First-principles data

rhombohedral NaN3 by r²SCAN+rVV10 => volume 14.0 Å³/atom
TaRuGe [P4/nmm] by GGA-PBEsol => resistivity at 300 K 34.9 μΩ cm
LiSrBi2I [P4/nmm] by rev-vdW-DF2 => density 6.90 g/cm³, energy above competing phases 9 meV/atom, states at Fermi level 0.35 per eV per atom
Sr2Hf(CN2)4 [Pmna] by HSE => calculated least direct gap 4.07 eV